We ran PET-OMat-S+D3(BJ) (machine-learned potential) on AgCl<sub>4</sub>In in R-3m, No. 166 and found that its unit-cell volume (hexagonal axes) is 423.2 Å³ and its number of atoms in the cell is 18.